Sc5IrIn4 (space group P4/mmm), (001) surface, ending in In over Sc, In, Sc, In and Sc by r2SCAN => work function 4.03 eV